Simulation summary

Q: What does r2SCAN, harmonic, at constant volume give for YNiSi2 [Cmcm]?
A: The harmonic heat capacity at 298 K by r2SCAN is 88.4 J/(mol K).

Q: What does r2SCAN, harmonic, at constant volume give for barium chloroarsenate (Ba5(AsO4)3Cl) [P6$_{3}$/m]?
A: The harmonic heat capacity at 298 K by r2SCAN is 418 J/(mol K).

Task: estimate the r2SCAN, harmonic, at constant volume result for the Li-Pt-Al compound LiPtAl$_{2}$ [Fm$\bar{3}$m].
Answer: harmonic heat capacity at 298 K by r2SCAN 86.0 J/(mol K)

Q: What does r2SCAN+D4, harmonic, at constant volume give for tantalum niobium bromide (Ta$_{2}$NbBr$_{7}$) [I4/mmm]?
A: The harmonic heat capacity at 298 K by r2SCAN is 238 J/(mol K).

Task: estimate the r2SCAN, harmonic, at constant volume result for ruthenium rhodium antimonide (RuRhSb$_{2}$) [Pmc2$_{1}$] (element: Sb).
Answer: harmonic heat capacity at 298 K by r2SCAN 94.8 J/(mol K)

Task: estimate the r2SCAN, harmonic, at constant volume result for Ca4NiO6 [R-3c] (element: Ca).
Answer: harmonic heat capacity at 298 K by r2SCAN 218 J/(mol K)

Task: estimate the r2SCAN, harmonic, at constant volume result for CsRb2SiF7 [P4/mbm].
Answer: harmonic heat capacity at 298 K by r2SCAN 228 J/(mol K)

Q: What does r2SCAN+rVV10, harmonic, at constant volume give for the Li-Pb-Bi compound Li$_{2}$PbBi [Fm$\bar{3}$m]?
A: The harmonic heat capacity at 298 K by r2SCAN is 94.4 J/(mol K).

Task: estimate the r2SCAN, harmonic, at constant volume result for HfNiH3 [Cmcm].
Answer: harmonic heat capacity at 298 K by r2SCAN 59.0 J/(mol K)

Q: What does r2SCAN, harmonic, at constant volume give for Cs3AgO [P63/mmc] (element: Ag)?
A: The harmonic heat capacity at 298 K by r2SCAN is 122.0 J/(mol K).

Task: estimate the r2SCAN, harmonic, at constant volume result for rubidium iridium phosphide (RbIr$_{2}$P$_{2}$) [I4/mmm] (element: Ir).
Answer: harmonic heat capacity at 298 K by r2SCAN 113.0 J/(mol K)

Q: What does r2SCAN, harmonic, at constant volume give for Cl$_{3}$HOTl$_{4}$ [P1]?
A: The harmonic heat capacity at 298 K by r2SCAN is 204.3 J/(mol K).